At the r²SCAN level, BaLa2O4 [Pnma] shows a total spin moment of 0.00 μB per formula unit. According to MS-B86bl, MgMnSTe [P4/mmm, no. 123] (remark: not the ground state) has a total spin moment of 4.93 μB per formula unit. According to r²SCAN, SrFeSi [P4/nmm, no. 129] has a total spin moment per formula unit of 0.00 μB. According to r²SCAN, Ti2ZrMoS8 [C2/m] (remark: another spin order may be lower) has a total spin moment per formula unit of 2.00 μB. At the r²SCAN level, cubic SrVO3 [Pm-3m] shows a magnetic moment per formula unit of 1.0 μB. At the AM05 level, inverse Heusler Fe2CoGe shows a magnetic moment of 4.94 μB/formula unit. According to r2SCAN+U, Sr4Sn3VO12 [P21/m, no. 11] (remark: the magnetic order is undecided) has a magnetic moment per formula unit of 1.0 μB. According to r²SCAN, La2FeScO6 [P4/mmm] (remark: another spin order may be lower) has a total magnetic moment of 4.26 μB per formula unit.